DFT-r2SCAN run on hexagonal SnAgDy in P6₃mc finished: reflectance (450 nm) = 47 %, reflectance (550 nm) = 55 %, reflectance (633 nm) = 58 %, reflectance (650 nm) = 57 %
DFT-r2SCAN run on rhombohedral Al₂Pd₄MgLa in R3̄m finished: reflectance (450 nm) = 48 %, reflectance (550 nm) = 60 %, reflectance (633 nm) = 72 %, reflectance (650 nm) = 73 %
DFT-r2SCAN run on tetragonal GaHfCo₂ in P4/mmm finished: reflectance (450 nm) = 50 %, reflectance (550 nm) = 47 %, reflectance (633 nm) = 45 %, reflectance (650 nm) = 45 %
DFT-r2SCAN run on CaLaMg2Au4 in R-3m finished: reflectance (450 nm) = 54 %, reflectance (550 nm) = 59 %, reflectance (633 nm) = 63 %, reflectance (650 nm) = 64 %
DFT-r2SCAN run on trigonal GaIn₂Mg₇ in P3m1 finished: reflectance (450 nm) = 77 %, reflectance (550 nm) = 74 %, reflectance (633 nm) = 70 %, reflectance (650 nm) = 68 %
DFT-r2SCAN run on NdZn3 in Pnma finished: reflectance (450 nm) = 55 %, reflectance (550 nm) = 54 %, reflectance (633 nm) = 56 %, reflectance (650 nm) = 56 %
DFT-r2SCAN run on Mg3IrAl3Si2 in P-62m finished: reflectance (450 nm) = 45 %, reflectance (550 nm) = 55 %, reflectance (633 nm) = 50 %, reflectance (650 nm) = 48 %
DFT-r2SCAN run on BaCuAuGe2 in I-4m2 finished: reflectance (450 nm) = 47 %, reflectance (550 nm) = 44 %, reflectance (633 nm) = 44 %, reflectance (650 nm) = 42 %
DFT-r2SCAN run on tetragonal Mo₂ThSi₂C in P4/mmm finished: reflectance (450 nm) = 48 %, reflectance (550 nm) = 50 %, reflectance (633 nm) = 57 %, reflectance (650 nm) = 57 %
DFT-r2SCAN run on hexagonal Zr₃C₂As in P6₃/mmc finished: reflectance (450 nm) = 42 %, reflectance (550 nm) = 48 %, reflectance (633 nm) = 57 %, reflectance (650 nm) = 54 %
DFT-r2SCAN run on orthorhombic GaRh₃Mg₃ in Cmmm finished: reflectance (450 nm) = 49 %, reflectance (550 nm) = 52 %, reflectance (633 nm) = 54 %, reflectance (650 nm) = 54 %
DFT-r2SCAN run on tetragonal Ru₃FeSi₂ in P4/mmm finished: reflectance (450 nm) = 49 %, reflectance (550 nm) = 52 %, reflectance (633 nm) = 49 %, reflectance (650 nm) = 49 %
DFT-r2SCAN run on tetragonal RuTa in P4/mmm finished: reflectance (450 nm) = 57 %, reflectance (550 nm) = 49 %, reflectance (633 nm) = 49 %, reflectance (650 nm) = 49 %
DFT-r2SCAN run on monoclinic Mo₂W₅Ta₅ in C2/m finished: reflectance (450 nm) = 52 %, reflectance (550 nm) = 53 %, reflectance (633 nm) = 57 %, reflectance (650 nm) = 58 %
DFT-r2SCAN run on tetragonal Ga₄ZnAu₃Ba₂ in P4̄m2 finished: reflectance (450 nm) = 59 %, reflectance (550 nm) = 65 %, reflectance (633 nm) = 65 %, reflectance (650 nm) = 65 %
DFT-r2SCAN run on tetragonal Pd₂RhCaB in P4/mmm finished: reflectance (450 nm) = 59 %, reflectance (550 nm) = 61 %, reflectance (633 nm) = 60 %, reflectance (650 nm) = 60 %
r2SCAN+U run on cubic Ta₃CrBa₄O₁₂ in Im3̄m finished: reflectance (450 nm) = 10 %, reflectance (550 nm) = 8 %, reflectance (633 nm) = 4 %, reflectance (650 nm) = 3 %
DFT-r2SCAN run on tetragonal Al₂ZnSc₃ in P4/mmm finished: reflectance (450 nm) = 53 %, reflectance (550 nm) = 58 %, reflectance (633 nm) = 58 %, reflectance (650 nm) = 58 %
DFT-r2SCAN run on Ba3RhCu in P21/m finished: reflectance (450 nm) = 47 %, reflectance (550 nm) = 51 %, reflectance (633 nm) = 48 %, reflectance (650 nm) = 48 %
DFT-r2SCAN run on BaSc4In5 in P4/mmm finished: reflectance (450 nm) = 51 %, reflectance (550 nm) = 53 %, reflectance (633 nm) = 55 %, reflectance (650 nm) = 56 %
DFT-r2SCAN run on tetragonal IrMgLaGe₂ in I4̄m2 finished: reflectance (450 nm) = 47 %, reflectance (550 nm) = 47 %, reflectance (633 nm) = 49 %, reflectance (650 nm) = 48 %
DFT-r2SCAN run on tetragonal GaZnMg₂ in P4/mmm finished: reflectance (450 nm) = 70 %, reflectance (550 nm) = 75 %, reflectance (633 nm) = 91 %, reflectance (650 nm) = 91 %
r2SCAN+rVV10 run on monoclinic La₆PTe₃S₂ in C2/m finished: reflectance (450 nm) = 22 %, reflectance (550 nm) = 15 %, reflectance (633 nm) = 14 %, reflectance (650 nm) = 19 %
DFT-r2SCAN run on MgZnIn2 in P4/mmm finished: reflectance (450 nm) = 88 %, reflectance (550 nm) = 89 %, reflectance (633 nm) = 89 %, reflectance (650 nm) = 89 %
DFT-r2SCAN run on rhombohedral MnCr₃Nb₂ in R3̄m finished: reflectance (450 nm) = 61 %, reflectance (550 nm) = 60 %, reflectance (633 nm) = 61 %, reflectance (650 nm) = 62 %
DFT-r2SCAN run on monoclinic InZn₂Ag in Cm finished: reflectance (450 nm) = 79 %, reflectance (550 nm) = 78 %, reflectance (633 nm) = 78 %, reflectance (650 nm) = 78 %
DFT-r2SCAN run on Fe2GaSi in P4/mmm finished: reflectance (450 nm) = 42 %, reflectance (550 nm) = 51 %, reflectance (633 nm) = 52 %, reflectance (650 nm) = 51 %
DFT-r2SCAN run on cubic Ga₁₂IrCa₄ in Im3̄m finished: reflectance (450 nm) = 63 %, reflectance (550 nm) = 61 %, reflectance (633 nm) = 65 %, reflectance (650 nm) = 67 %
DFT-r2SCAN run on monoclinic Au₄Ag₂Ba₃ in C2/m finished: reflectance (450 nm) = 40 %, reflectance (550 nm) = 50 %, reflectance (633 nm) = 51 %, reflectance (650 nm) = 51 %
DFT-r2SCAN run on tetragonal In₅ZnMg₈ in I4̄ finished: reflectance (450 nm) = 85 %, reflectance (550 nm) = 84 %, reflectance (633 nm) = 84 %, reflectance (650 nm) = 84 %
DFT-r2SCAN run on tetragonal AgRh₃Sr₂Sb₄ in P4̄m2 finished: reflectance (450 nm) = 29 %, reflectance (550 nm) = 45 %, reflectance (633 nm) = 53 %, reflectance (650 nm) = 55 %
DFT-r2SCAN run on Y2Rh2Al in Immm finished: reflectance (450 nm) = 45 %, reflectance (550 nm) = 45 %, reflectance (633 nm) = 52 %, reflectance (650 nm) = 52 %